In3Sn2Bi (space group P21/m)
functional: r2SCAN
ε″ (interband, 0.5 eV): 164
ε″ (interband, 0.75 eV): 80
ε″ (interband, 1 eV): 68
ε″ (interband, 1.25 eV): 53
ε″ (interband, 1.5 eV): 40
ε″ (interband, 2 eV): 27

La4Pt5Au2 (space group P2/m)
functional: r2SCAN
heat of formation: -1.10 eV atom⁻¹

SrMnS2 (space group P21/c)
functional: r2SCAN shifted to the HSE06 gap
refractive index at 589 nm for light polarized along b: 2.35
n(589 nm) at 29° from c: 2.40
refractive index for 589 nm light polarised at an angle of 13° to the a-axis: 2.41

SnTe3O8 (space group Ia-3), O-site vacancy, Wyck. 16c, x/a = 0.17, y/b = 0.17, z/c = 0.17
functional: r2SCAN with HSE06 band edges
remark: further charges may be stable
full width at half maximum of the emission band at 300 K for hole capture at charge 0: 0.63 eV

TaBSe (space group R-3m)
functional: r2SCAN+rVV10
ρ × λ (worst axis): 597 ×10⁻¹⁶ Ω m²

K2ZrAs2 (space group Ibam)
functional: HSE06
calculated VBM–CBM gap: 1.23 eV

MgAg2Zn2Ga2 (space group C2/m)
functional: r2SCAN
CIELAB lightness: 89
a*: 2
colour coordinate b*: 0.00
CIE 1976 a,b chroma: 2

C7H9N2NaO6 (space group P-1)
functional: r2SCAN+rVV10 shifted to the HSE06 gap
calculated E_onset − Eg: 0.27 eV
energy at which direct absorption first reaches 10 per micrometre: 2.93 eV
direct absorption coefficient at 589 nm: 0.00 per μm
ideal solar conversion efficiency of a 0.5 micron thick PV cell without phonon-assisted absorption: 13.8 %

alpha-PrB3O6, (010) slab, top layer 2 B, then 2 O, from the bulk band edges
functional: HSE06
remark: 4f levels left out
surface electron affinity (EA): 1.01 eV

FeNbF6 (space group P-1)
functional: r2SCAN+U
average Fe Bader charge: 1.65 e
average Nb Bader charge: 2.75 e
average F Bader charge: -0.73 e

Sc3Ni2Zn (space group P4/mmm)
functional: r2SCAN
bulk modulus: 102 GPa

Ti8CoAg3 (space group P4/mmm)
functional: r2SCAN
elastic shear modulus: 58.2 GPa
modulus of elasticity in tension: 151 GPa
Poisson ratio: 0.30
mass per unit volume: 6.45 g/cm³
bulk modulus under hydrostatic loading: 125 GPa
AU: 1.2